DFT results

| Compound | Space group | Functional | Remark | Result |
|---|---|---|---|---|
| CrPtB | No. 63 | r2SCAN meta-GGA | - | distance to the convex hull 44 meV per atom; cohesive energy E_c 5.47 eV atom⁻¹; electronic DOS g(E_F) 0.42 per eV per atom; γ_bare 2.97 mJ/(mol K²); density 12.63 g cm⁻³; spin-orbit-corrected formation energy per atom -0.336 eV atom⁻¹ |
| amorphous P10Se80Te10 | - | r²SCAN+rVV10 | a learned potential made the glass | phonon entropy S_ph (T = 300 K) 5.22 k_B per atom; ZPVE 26.4 meV per atom |
| YZnSi | No. 194 | r2SCAN meta-GGA | - | distance to the convex hull 0.0 meV per atom; cohesive energy E_c 4.15 eV atom⁻¹; electronic DOS g(E_F) 0.39 per eV per atom; γ_bare 2.73 mJ/(mol K²); density 5.17 g cm⁻³ |
| BaPdGe3 | I4mm | r2SCAN meta-GGA | - | molar heat capacity at constant volume at 50 K 51.0 J/(mol K); molar heat capacity at constant volume at 100 K 94.5 J/(mol K); molar heat capacity at constant volume at 200 K 116.0 J/(mol K); molar heat capacity at constant volume at 298 K 120.5 J/(mol K); molar heat capacity at constant volume at 600 K 123.5 J/(mol K); molar heat capacity at constant volume at 1000 K 124.5 J/(mol K) |
| RbPaS2 | R-3m | r²SCAN+rVV10 | - | distance to the convex hull 55 meV per atom; cohesive energy E_c 5.17 eV atom⁻¹; electronic DOS g(E_F) 0.53 per eV per atom; γ_bare 4.96 mJ/(mol K²); density 5.82 g cm⁻³; spin-orbit-corrected formation energy per atom -1.705 eV atom⁻¹ |
| Pd2Pt4Ag | No. 12 | r2SCAN meta-GGA | - | distance to the convex hull 40 meV per atom; cohesive energy E_c 4.84 eV atom⁻¹; electronic DOS g(E_F) 1.39 per eV per atom; γ_bare 22.96 mJ/(mol K²); density 16.98 g cm⁻³; spin-orbit-corrected formation energy per atom -0.014 eV atom⁻¹ |
| Sc4Sb3S | No. 65 | r²SCAN+rVV10, harmonic, at constant volume | - | harmonic heat capacity C_V at 298 K (r2SCAN) 188.0 J/(mol K) |
| SrYCuSe2S | No. 63 | r2SCAN meta-GGA | - | molar heat capacity at constant volume at 50 K 53.4 J/(mol K); molar heat capacity at constant volume at 100 K 104.4 J/(mol K); molar heat capacity at constant volume at 200 K 135.0 J/(mol K); molar heat capacity at constant volume at 298 K 142.8 J/(mol K); molar heat capacity at constant volume at 600 K 147.6 J/(mol K); molar heat capacity at constant volume at 1000 K 148.8 J/(mol K) |